Simulation summary

AgCu2NbSe4 (P-42m), F on Se's site; HSE; E(+/0) - E_VBM: 1.25 eV; E_CBM - E(+/0): 0.77 eV
La2MgH8 (Immm); r²SCAN; formation energy per atom: -0.55 eV/atom
As2TeSe2 (C2/m, monoclinic), conduction-band electrons; HSE06 + spin-orbit coupling; thermoelectric power (TEP) at 600 K with doping of 1e+18 per cubic centimetre: -486 uV/K; thermoelectric power (TEP) at 600 K with doping of 1e+19 per cubic centimetre: -290 uV/K; thermoelectric power (TEP) at 600 K with doping of 1e+20 per cubic centimetre: -117 uV/K; thermoelectric power (TEP) at 600 K with doping of 1e+21 per cubic centimetre: -68 uV/K
C10H10N2O8S2Zn (P-1, triclinic); r²SCAN + spin-orbit coupling; energy separation of the spin-split valence bands: 0.00 meV; valence-band linear Rashba/Dresselhaus spin-splitting coefficient: 0.00 eV Å; conduction-band spin splitting Δc: 0.00 meV; linear spin-splitting coefficient of the conduction band: 0.00 eV Å